Formula	Space group	Theory	Energy above hull [meV/atom]	Cohesive energy [eV/atom]	Density [g/cm³]	Formation energy with spin-orbit coupling [eV/atom]
Cs4CdZnPb2	C2/m, #12	DFT-r2SCAN	2	1.62	4.99	-0.268